Ba2Ti2O5 (P4/mmm) by r2SCAN+U → minimum titanium–oxygen bond distance d_min 1.97 Å, minimum barium–oxygen bond distance d_min 2.81 Å
protoenstatite (MgSiO3), holes by r2SCAN+SOC → Seebeck coefficient (1e+18 cm⁻³ doping, 900 K) 788 μV K⁻¹, Seebeck coefficient (1e+19 cm⁻³ doping, 900 K) 590 μV K⁻¹, Seebeck coefficient (1e+20 cm⁻³ doping, 900 K) 391 μV K⁻¹, Seebeck coefficient (1e+21 cm⁻³ doping, 900 K) 191 μV K⁻¹
K3SeO4H (P-43m) by DFT (LDA) → lowest optical-branch frequency at the BZ center (negative for an imaginary mode) 67.95 cm-1, orientationally averaged electronic relative permittivity ε_r,∞ 2.759, mean long-wavelength refractive index 1.661, extraordinary minus ordinary refractive index 0.000
orthorhombic Ba3ThSe7 (Imm2) by DFT-PBE → lattice parameter a 5.869 Å, unit cell dimension b 12.597 Å, lattice constant c 9.619 Å
tetragonal YMg3Ag4 (P4/mmm) by DFT-r2SCAN → interband part of Im ε(ω) at a photon energy of 0.5 eV 93, interband part of Im ε(ω) at a photon energy of 0.75 eV 48, interband part of Im ε(ω) at a photon energy of 1 eV 24, interband part of Im ε(ω) at a photon energy of 1.25 eV 17, interband part of Im ε(ω) at a photon energy of 1.5 eV 13, interband part of Im ε(ω) at a photon energy of 2 eV 14
trigonal Fe2Pd3CuAl6 (P-3m1), double counting: fixed, bands: pbesol, kelvin: 600 by PBEsol+DMFT at 600 K with a fixed double counting → magnetic-ion contribution to the states at the poorer edge of the DMFT gap (0 if there is no gap or a wide band sets it) 0.00 %
orthorhombic CuC2N3 (Cmcm) by PET-MAD-S 1.6+D3(BJ) (machine-learned potential) → cell volume per atom 13.2 Å^3/atom
tetragonal Hf3TaMn4 (P4/mmm) by DFT-r2SCAN → minimum tantalum–manganese bond distance d_min 2.66 Å, minimum hafnium–manganese bond distance d_min 2.70 Å
monoclinic FeP2O6 (C2/c) by DFT-HSE06 → calculated direct band gap 3.97 eV
cubic AmPdH3 (Pm-3m) by DFT-r2SCAN → D(E_F) with spin-orbit interaction 0.74 per eV per atom
tetragonal InGeSbO6 (P4_2nm) by DFT-r2SCAN → In RMS displacement per axis at 298 K 0.060 Å, Ge RMS displacement per axis at 298 K 0.055 Å, Sb RMS displacement per axis at 298 K 0.050 Å, O RMS displacement per axis at 298 K 0.072 Å
rhombohedral TlAgPb2Cl6 (R3) by r2SCAN shifted to the HSE06 gap+SOC → refractive index in the long-wavelength limit 2.06, ion-clamped dielectric constant 4.25, refractive index n (λ = 589 nm) 2.16, birefringence in the long-wavelength limit 0.045, Δn at 589 nm 0.053, constringence 14
tetragonal CaAgN (I4/mmm) by DFT-HSE06 → calculated band gap E_g 0.71 eV
rhombohedral Y2NiTe (R3m) by DFT-HSE06 → calculated band gap E_g 0.00 eV
K2BaPuO6 (P21/c) by DFT-r2SCAN → principal EFG component V_zz at the K site -1.19 ×10²¹ V/m², K-site field-gradient asymmetry parameter 0.15, absolute value of eQV_zz/h at the potassium nucleus 1.74 MHz, highest K NQR frequency 0.871 MHz, principal EFG component V_zz at the Ba site -4.12 ×10²¹ V/m², Ba-site field-gradient asymmetry parameter 0.71
orthorhombic TaNb2Sn (Ama2) by DFT-r2SCAN → r2SCAN resistivity of a square wire of width 8 nm at room temperature 158.8 uOhm cm
UO2Cl2 (Pnma), Cl on O's site, site 4c at 0.3 0.25 0.94 by r2SCAN with HSE06 band edges → PL band width W(300 K) for electron capture by the +1 state 0.48 eV
tetragonal ZrNb2Tc3 (P4/mmm) by DFT-r2SCAN → ω_p 5.75 eV, rms Fermi velocity ⟨v_F²⟩^(1/2) 7.68 ×10⁵ m/s, product of electrical resistivity ρ and carrier mean free path λ 12.3 ×10⁻¹⁶ Ω m², lowest Drude plasma frequency 5.17 eV, Drude plasma energy (maximum over directions) 6.02 eV, resistivity × MFP along the best axis 11.6 ×10⁻¹⁶ Ω m²
hexagonal CsLiSe (P-6m2) by HSE06+BSE → index of refraction n at a wavelength of 589 nm accounting for electron-hole attraction 2.322
defect chalcopyrite MnGa2Se4, ε_[001] = +1%, uniaxial by PBEsol+DMFT → largest lasting magnetic moment of any d shell in the paramagnetic regime 4.809 μB, largest equal-time local magnetic moment of any d shell 4.829 μB
Fr2RbNbF6 (Fm-3m) by r2SCAN shifted to the HSE06 gap → α_dir(589 nm) 0.00 per μm, η_max of an ideal 0.5 μm thick solar cell (direct transitions only) 0.1 %
SrY3Ru (Pmma) by DFT-r2SCAN → absolute value of eQV_zz/h at the ruthenium nucleus 113 MHz, highest Ru NQR frequency 33.6 MHz
tetragonal NdFe4B4 (P4_2/n) by DFT-r2SCAN → maximum sphere-projected spin moment m_s without 4f moments 1.82 μB, ΔE (lowest non-altermagnetic order minus lowest altermagnetic order) -81 meV per magnetic atom
monoclinic KCoTaSe3 (P2_1/m) by DFT-r2SCAN → formation enthalpy -0.93 eV per atom
rhombohedral Mn4GeSe8 (R-3m) by DFT-r2SCAN → cell volume per atom 22.4 Å^3/atom
orthorhombic TiGe2(010)/C54 RuAl2(111) stack by r2SCAN+rVV10 → shortest interatomic distance across the interface 2.46 Å, interface dipole (ID) 0.54 eV
CuAl deposited on 4H-SiC(000-1) by DFT-r2SCAN → interfacial energy σ 1.97 J/m^2
monoclinic Ba5V5O14 (C2) by r2SCAN+U → conduction-band effective mass along a 4.2 m₀, electron effective mass along b 16 m₀
rhombohedral Ca3Al2(SeO3)6 (R-3c), 300 K by DFT-r2SCAN → 50% thermal conductivity accumulation frequency at 100 nm grain size 55 cm-1, 90% thermal conductivity accumulation frequency at 100 nm grain size 126 cm-1
orthorhombic Ba2MgAs2 (Cmc2_1), As interstitial, optimal growth conditions for forming the defect by r2SCAN+rVV10 with HSE06 band edges → defect formation energy ΔH_D,q (q = +2, E_F = E_V) 1.32 eV, defect formation energy ΔH_D,q (q = +1, E_F = E_V) 0.92 eV, defect formation energy ΔH_D,q (q = 0, E_F = E_V) 1.61 eV, defect formation energy ΔH_D,q (q = -1, E_F = E_V) 2.41 eV, defect formation energy ΔH_D,q (q = -2, E_F = E_V) 4.47 eV
NiAs-type TiAs (P6_3/mmc) by DFT-r2SCAN → average partial charge on titanium by Bader partitioning 1.44 e, average partial charge on arsenic by Bader partitioning -1.44 e
Rb2Ag2ThSe4 (C2/m) by r2SCAN+rVV10 → formation enthalpy -1.31 eV per atom